r²SCAN+U predicts that MgV2(PO4)2 [C2/c] has an avg. Bader charge (Mg) of 1.79 e, an avg. Bader charge (V) of 1.57 e, an avg. Bader charge (P) of 3.87 e and an avg. Bader charge (O) of -1.59 e.
r²SCAN predicts that ScIrF₆ [R-3] has a 3d orbital population per Sc atom (occupied states) of 1.0, an occupied Sc 3d band centre relative to the VBM of -5.76 eV, a 5d orbital population per Ir atom (occupied states) of 6.9, an occupied Ir 5d band centre relative to the VBM of -1.73 eV, a 2p orbital population per F atom (occupied states) of 5.6 and an occupied F 2p band centre relative to the VBM of -5.18 eV.
r²SCAN predicts that HfNiGe [Pnma] has a worst-axis resistivity scaling figure of merit ρ_0 × λ of 191 ×10⁻¹⁶ Ω m².
r²SCAN predicts that Pd3PtIn4 [R3] has an electronic density of states at the Fermi level N(E_F) of 0.30 per eV per atom.
PET-OMAD-S+D3(BJ) (machine-learned potential) gives Ga₂AlNP₂ [I-4m2] (uniaxial strain ε = -1.5% along [001]) an average lattice thermal conductivity at 300 K of 27.87 W m-1 K-1, a phonon thermal conductivity κ_ph in the plane normal to c at 300 K of 31.39 W m-1 K-1 and an isotropic average of the lattice thermal conductivity tensor at 300 K in the absence of isotopic disorder of 28.40 W m-1 K-1.
r²SCAN+rVV10 gives a small electron polaron in Ag₂SnTe₂Se [Cmc2₁] (remark: no self-trapped carrier was found) a stabilisation energy of the self-trapped state of 0.00 eV.
GGA-PBEsol gives In4Al3P4Sb3 [R3m] a formation energy of -0.17 eV atom⁻¹.
HSE gives SrPdPb₃ [I4mm] a lowest zone-centre optic mode frequency (negative when imaginary) of 36.02 cm-1.
r²SCAN with HSE06 band edges predicts that the silver vacancy in kesterite Ag₂ZnGeSe₄ (Wyckoff site 2c, atomic coordinates 0, 0.5, 0.25) has a trap level E_t − E_v (0/-) of 0.04 eV and a trap depth E_c − E_t (0/-) of 1.21 eV.
r²SCAN on a learned potential's paths predicts that O migration by the vacancy mechanism in B-Ta2O5 [C2/c] (charge: -2, path: the easiest) has an activation energy for migration of 1.36 eV.
r²SCAN+rVV10 gives a-SiTe₉ (remark: a learned potential made the glass; this method failed its lab check; its conductivities tend to be low) a κ_AF(100 K) of 0.119 W m-1 K-1, a κ_AF(150 K) of 0.123 W m-1 K-1, a κ_AF(200 K) of 0.124 W m-1 K-1, a κ_AF(250 K) of 0.125 W m-1 K-1, a κ_AF(400 K) of 0.126 W m-1 K-1 and a κ_AF(500 K) of 0.126 W m-1 K-1.
r²SCAN with HSE06 band edges gives tungsten substituting for vanadium in IrV₃O₉ [C2/c] (8f (0.12, 0.1, 0.18)) (remark: further charges may be stable) a trap level E_t − E_v (+/0) of 1.27 eV.
r²SCAN gives SrMg₂Pt₃ [P6/mmm] a stiffness matrix element C11 of 171 GPa, a stiffness matrix element C12 of 61.7 GPa, a stiffness matrix element C13 of 70.8 GPa, a stiffness matrix element C33 of 193 GPa and a stiffness matrix element C44 of 44.3 GPa.
r²SCAN+U gives Ba2Co(OH)6 [P21/c] a phonon free energy at 50 K of 151 meV atom⁻¹, a phonon free energy at 100 K of 149 meV atom⁻¹, a phonon free energy at 200 K of 139 meV atom⁻¹, a phonon free energy at 298 K of 123 meV atom⁻¹, a phonon free energy at 600 K of 43 meV atom⁻¹ and a phonon free energy at 1000 K of -111 meV atom⁻¹.
r²SCAN+rVV10 gives a-Al–Ta–Hf–Si–O (9.7 at.% Al, 9 at.% Ta, 8.4 at.% Hf, 6.4 at.% Si and 66.6 at.% O) (remark: a learned potential made the glass; this method failed its lab check; its conductivities tend to be low) a κ_AF(300 K) of 0.703 W m-1 K-1 and a thermal diffusivity coefficient at 300 K of 0.314 mm²/s.
HSE predicts that Li₃Y₃ZrSe₈ [R-3m] has a calculated energy band gap of 1.98 eV.